Simulation summary

hybrid DFT (HSE06) predicts that Be<sub>2</sub>SnGeAs<sub>4</sub> (space group No. 82) has a net magnetic moment per formula unit of 0.00 μB.
DFT (r2SCAN) predicts that Hf<sub>9</sub>Ta<sub>7</sub>N<sub>24</sub> (space group No. 2) has a net magnetic moment per formula unit of 0.00 μB.
DFT (r2SCAN) gives CaCu5-type ThNi<sub>5</sub> a net magnetic moment per formula unit of 1.35 μB.
r²SCAN+rVV10 predicts that Ag45Bi30As2 (space group P-1) has a net magnetic moment per formula unit of 0.00 μB.
DFT (r2SCAN) predicts that Nd<sub>4</sub>InTe<sub>3</sub> (space group No. 139) (remark: 4f moments left out) has a net magnetic moment per formula unit of 0.00 μB.
DFT (r2SCAN) gives Cs<sub>6</sub>Cu<sub>2</sub>Si<sub>2</sub>Te<sub>7</sub>Se (space group No. 8) a net magnetic moment per formula unit of 0.00 μB.
r²SCAN+rVV10 gives MgIn<sub>2</sub>S<sub>2</sub> (space group No. 164) a net magnetic moment per formula unit of 0.00 μB.
DFT (r2SCAN) predicts that Fe4Co3Pd (space group I41/amd) (remark: another spin order may be lower) has a net magnetic moment per formula unit of 18.24 μB.
DFT (r2SCAN) predicts that SrGePN<sub>3</sub> (space group No. 19) has a net magnetic moment per formula unit of 0.00 μB.
r²SCAN+U+rVV10 predicts that Na<sub>2</sub>CuV<sub>2</sub>F<sub>14</sub> (space group No. 14) (remark: the magnetic order is undecided) has a net magnetic moment per formula unit of 1.00 μB.
DFT (PBEsol) predicts that Mn2PtNi3 (space group P2/m) (remark: doubtful: it relaxed to a cell whose proportions differ from the given one's by over 8%; another spin order may be lower) has a net magnetic moment per formula unit of 8.38 μB.
DFT (r2SCAN) gives Fe<sub>2</sub>Co<sub>9</sub>Ru (space group No. 164) a net magnetic moment per formula unit of 23.67 μB.
DFT (r2SCAN) gives Cs3AuPb4 (space group Pmmn) a net magnetic moment per formula unit of 0.00 μB.
DFT (r2SCAN) predicts that HfTa<sub>23</sub>C<sub>12</sub> (space group No. 156) has a net magnetic moment per formula unit of 0.00 μB.
DFT (PBE) predicts that LuCrSn4 (space group Cmmm) (remark: another spin order may be lower) has a net magnetic moment per formula unit of 3.2 μB.
DFT (r2SCAN) predicts that VAu3 (space group P63/mmc) (remark: not the ground state) has a net magnetic moment per formula unit of 3.08 μB.
DFT (r2SCAN) predicts that CoPd4Cu3 (space group Im-3m) has a net magnetic moment per formula unit of 2.84 μB.
DFT (LDA) gives LiCrSe2 (space group P-3m1) a net magnetic moment per formula unit of 3.0 μB.
RPBE gives SmLa (space group No. 166) (remark: another spin order may be lower) a net magnetic moment per formula unit of 6.86 μB.
r²SCAN+rVV10 gives zircon-type holmium chromate (remark: 4f moments left out) a net magnetic moment per formula unit of 1.00 μB.
r²SCAN+rVV10 predicts that PbIn<sub>2</sub>O<sub>4</sub> (space group No. 62) has a net magnetic moment per formula unit of 0.00 μB.
DFT (r2SCAN) predicts that Bi6RuO12 (space group P-1) has a net magnetic moment per formula unit of 0.00 μB.
DFT (r2SCAN) gives lithium chromate (Li<sub>2</sub>CrO<sub>4</sub>) (space group No. 63) a net magnetic moment per formula unit of 0.00 μB.
DFT (r2SCAN) gives Cs<sub>2</sub>RbPdF<sub>6</sub> (space group No. 139) a net magnetic moment per formula unit of 0.00 μB.